{"formula": "tetragonal Y₄ZrN₅", "sg": "No. 87", "xc": "r2SCAN", "Y-4d N(EF) per eV per Y atom": 0.21, "Zr-4d N(EF) per eV per Zr atom": 0.32, "N-2p N(EF) per eV per N atom": 0.053}